Computed values

According to r²SCAN+U+rVV10, Sr2FeO3F (P4/nmm) has a site magnetic moment (max.) of 3.78 Bohr magnetons, a magnetic polarization J of 0.00 T and an energy of the lowest non-ferromagnetic order relative to the ferromagnetic state of -221 meV per magnetic atom.
Experimentally, CsCuCl3 (P6122) has an ordered moment of 0.58 μB (hexagonal, for Cu, 4.2 K). At the r²SCAN+rVV10 level, hexagonal CsCuCl₃ (P6₁22) (remark: the magnetic order is undecided) shows a site magnetic moment (max.) of 0.58 Bohr magnetons, a magnetic polarization J of 0.09 T and an energy of the lowest non-ferromagnetic order relative to the ferromagnetic state of -3 meV per magnetic atom.
At the r²SCAN level, Cr₄F₁₁ (C2/c) shows a site magnetic moment (max.) of 2.75 Bohr magnetons, a magnetic polarization J of 0.00 T and an energy of the lowest non-ferromagnetic order relative to the ferromagnetic state of -95 meV per magnetic atom.
At the r²SCAN level, CaCu₃Si₄O₁₂ (Im3̄) shows a site magnetic moment (max.) of 0.69 Bohr magnetons, a magnetic polarization J of 0.21 T and an energy of the lowest non-ferromagnetic order relative to the ferromagnetic state of 1 meV per magnetic atom.
In experiments on LiMnPO4 (olivine, Pnma), the ordered moment is 5.2 μB (for Mn, neutron diffraction). According to r²SCAN+U, LiMnPO₄ (P2₁/c) has a site magnetic moment (max.) of 4.11 Bohr magnetons, a magnetic polarization J of 0.00 T and an energy of the lowest non-ferromagnetic order relative to the ferromagnetic state of -5 meV per magnetic atom.
At the r²SCAN+U level, Ba₈Mn₁₃Ge₃O₄₀ (P2/m) (remark: the magnetic order is undecided) shows a site magnetic moment (max.) of 2.70 Bohr magnetons.
According to r²SCAN, FeCoSi (Pnma) has a site magnetic moment (max.) of 2.66 Bohr magnetons, a magnetic polarization J of 1.03 T, a magnitude of the spin polarisation P at the Fermi energy of 8 % and an energy of the lowest non-ferromagnetic order relative to the ferromagnetic state of 78 meV per magnetic atom.
Measurements on Li(Fe0.8Al0.2)5O8 (alloy) find a saturation moment per atom of 0.0886 μB (absolute saturation, 0 K). According to r²SCAN+U, LiFe₄AlO₈ (C2/m) has a site magnetic moment (max.) of 3.94 Bohr magnetons, a magnetic polarization J of 0.00 T and an energy of the lowest non-ferromagnetic order relative to the ferromagnetic state of -216.5 meV per magnetic atom.
At the r²SCAN level, Mn₃PtC (Pm3̄m) shows a site magnetic moment (max.) of 3.27 Bohr magnetons, a magnetic polarization J of 0.00 T, a magnitude of the spin polarisation P at the Fermi energy of 0.0 % and an energy of the lowest non-ferromagnetic order relative to the ferromagnetic state of -160 meV per magnetic atom.
At the r²SCAN level, Fe₂Ge (Pbcm) shows a site magnetic moment (max.) of 2.79 Bohr magnetons, a magnetic polarization J of 1.53 T, a magnitude of the spin polarisation P at the Fermi energy of 58 % and an energy of the lowest non-ferromagnetic order relative to the ferromagnetic state of 26 meV per magnetic atom.
At the r²SCAN level, CsCu₂F₇ (P2/c) shows a site magnetic moment (max.) of 1.10 Bohr magnetons, a magnetic polarization J of 0.00 T and an energy of the lowest non-ferromagnetic order relative to the ferromagnetic state of -206 meV per magnetic atom.
At the r²SCAN+U level, Cr₂VO₆ (P4₂/mnm) shows a site magnetic moment (max.) of 2.09 Bohr magnetons, a magnetic polarization J of 0.67 T and a magnitude of the spin polarisation P at the Fermi energy of 100 %.